Simulation summary

Q: What does r2SCAN+D4 give for ZnCdTe2 (space group Pmc21)?
A: The volume of the unit cell is 251.1 Å³ and the number of atoms in the cell is 8.

Task: estimate the HSE06 hybrid DFT result for cubic RuNiZnGa (space group #216).
Answer: cell volume 202.5 Å³ and number of atoms in the cell 16

Q: What does r2SCAN meta-GGA give for ScCoGe2 (space group Pbam)?
A: The cell volume V is 731.5 Å³, the number of atoms in the cell is 48 and the volume per atom is 15.24 Å³.

Task: estimate the r2SCAN meta-GGA result for Ca5Zn6 (space group Cmmm).
Answer: volume of the conventional unit cell 548.9 Å³ and number of formula units Z 2

Task: estimate the r2SCAN+rVV10 result for tetragonal Tl2HgI4 (space group #121).
Answer: cell volume V (14 atoms) 533.8 Å³

Q: What does vdW-DF-cx give for tetragonal Ba2Lu2O5 (space group #123)?
A: The volume of the conventional unit cell (Z = 1) is 152.9 Å³.

Task: estimate the r2SCAN+rVV10+SOC result for trigonal Cd3HgS2Te2 (space group #156).
Answer: unit cell volume (8 atoms) 236.7 Å³

Q: What does TM give for Au3VTe4 (space group P-43m)?
A: The unit cell volume (8 atoms) is 230.6 Å³.